| Crystal | Space group | Case | Functional | λ |
|---|---|---|---|---|
| La4As3 | I-43d | - | linear response in PBEsol | 0.77 |
| lithium magnesium titanium boride LiMg3Ti2B12 | P6mm, no. 183 | spin-orbit: if heavy | linear response in r2SCAN | 0.54 |